r2SCAN run on Cu4RhLa in Cmmm finished: energy above hull = 0.0 meV/atom, cohesive energy = 4.47 eV/atom, states at Fermi level = 0.31 per eV per atom, unenhanced Sommerfeld coefficient = 4.38 mJ/(mol K²), density = 8.79 g/cm³
r2SCAN+U run on Fe4Co4CaSr7O24 in R3m finished: energy above hull = 55 meV/atom, states at Fermi level = 0.13 per eV per atom, unenhanced Sommerfeld coefficient = 12.4 mJ/(mol K²), density = 5.54 g/cm³
r2SCAN run on SrLa3Ni in Pm-3m finished: energy above hull = 139 meV/atom, cohesive energy = 3.64 eV/atom, states at Fermi level = 1.50 per eV per atom, unenhanced Sommerfeld coefficient = 17.65 mJ/(mol K²), density = 5.00 g/cm³
r2SCAN run on Al3RhMg2 in P63/mmc finished: energy above hull = 3 meV/atom, cohesive energy = 3.74 eV/atom, states at Fermi level = 0.39 per eV per atom, unenhanced Sommerfeld coefficient = 5.52 mJ/(mol K²), density = 3.86 g/cm³